Cu7Hg2Ga7Cl32 in No. 1 by r2SCAN → cell volume (48 atoms) 1237 Å³
Sr2ZnBi2 in No. 36 by SOGGA11 → cell volume 725.0 Å³, number of formula units Z 4, volume per atom 36.25 Å³
Au2AgZn in No. 123 by LDA → cell volume (Z = 1) 62.48 Å³, volume per atom 15.62 Å³
Zr3SnO8 in No. 221 by SevenNet-l3i5 (machine-learned potential) → cell volume (Z = 1) 136.8 Å³